When monoclinic ZnNiP2O7 (P21/c, monoclinic) is calculated with r²SCAN+U, the bulk over shear modulus is 2.12, the longitudinal sound speed is 7.16 km/s, the transverse sound speed is 3.86 km/s, the mean sound speed is 4.30 km/s, the Debye temperature is 579 K and the minimum lattice thermal conductivity is 1.7 W/(m K).
We ran r2SCAN on orthorhombic KCuZrSe3 (Cmcm, orthorhombic) and found that its bulk over shear modulus is 1.63, its longitudinal sound speed is 3.70 km/s, its transverse sound speed is 2.15 km/s, its mean sound speed is 2.39 km/s, its Debye temperature is 245 K and its minimum lattice thermal conductivity is 0.53 W/(m K).
When monoclinic C16H14CdN2O6 (C2/c, monoclinic) is calculated with r²SCAN+rVV10, the bulk over shear modulus is 2.50, the longitudinal sound speed is 4.02 km/s, the transverse sound speed is 2.05 km/s, the mean sound speed is 2.30 km/s, the Debye temperature is 324 K and the minimum lattice thermal conductivity is 1.0 W/(m K).
We ran r2SCAN on tetragonal Mn3Rh4Ge (I4/mmm, tetragonal) (remark: metallic, and in good metals electrons carry most of the heat) and found that its bulk over shear modulus is 1.99, its longitudinal sound speed is 5.64 km/s, its transverse sound speed is 3.09 km/s, its mean sound speed is 3.45 km/s, its Debye temperature is 428 K and its minimum lattice thermal conductivity is 1.1 W/(m K).
When CsUNbO6 (P21/c) is calculated with r2SCAN, the bulk over shear modulus is 1.97, the longitudinal sound speed is 3.23 km/s, the transverse sound speed is 1.78 km/s, the mean sound speed is 1.98 km/s, the Debye temperature is 221 K and the minimum lattice thermal conductivity is 0.53 W/(m K).
We ran r²SCAN+U on orthorhombic KCeF4 (Pnma, orthorhombic) and found that its bulk over shear modulus is 2.20, its longitudinal sound speed is 4.66 km/s, its transverse sound speed is 2.48 km/s, its mean sound speed is 2.77 km/s, its Debye temperature is 331 K and its minimum lattice thermal conductivity is 0.86 W/(m K).
We ran r2SCAN on FeNi2Cu (I4/mmm) (remark: metallic, and in good metals electrons carry most of the heat) and found that its bulk over shear modulus is 2.36, its longitudinal sound speed is 5.88 km/s, its transverse sound speed is 3.06 km/s, its mean sound speed is 3.42 km/s, its Debye temperature is 457 K and its minimum lattice thermal conductivity is 1.3 W/(m K).
When θ-CuGa2 is calculated with r2SCAN (remark: metallic, and in good metals electrons carry most of the heat), the bulk over shear modulus is 2.00, the longitudinal sound speed is 4.64 km/s, the transverse sound speed is 2.54 km/s, the mean sound speed is 2.83 km/s, the Debye temperature is 340 K and the minimum lattice thermal conductivity is 0.88 W/(m K).